Computed values

DFT-r2SCAN predicts that CoPd6Pt in C2/m has a worst-axis ρ0λ of 11.4 ×10⁻¹⁶ Ω m² and a spin polarization of the current of 22 %. DFT-r2SCAN gives YScPt2Ga2 in P-3m1 a worst-axis ρ0λ of 15.2 ×10⁻¹⁶ Ω m².